First-principles data

r²SCAN+rVV10 run on Sn4SiS6 (Cc, No. 9) finished: unit cell volume (Z = 4) = 1171 Å³
PBE+D3 run on antiperovskite Sr3PbO (Pm-3m, No. 221) (remark: doubtful) finished: unit cell volume (5 atoms) = 137.9 Å³, volume per atom = 27.59 Å³